Simulation summary

1. arsenopyrite-type RuSbTe: r2SCAN electron Frohlich coupling 0.526, electron polaron binding 16 meV, electron polaron mass 2.3 m_e, hole Frohlich coupling 0.302, hole polaron binding 9.0 meV, hole polaron mass 0.75 m_e